Calculated properties

Ga$_8$PAs$_4$Sb$_3$ (#160), point defect V$_{\mathrm{Ga}}$ (q = 0) (site 7 of 8), 48 atoms per supercell, pure elements as reference by r²SCAN+D3(BJ) (remark: doubtful: it includes the strain energy of another functional's geometry) -> formation enthalpy 3.80 eV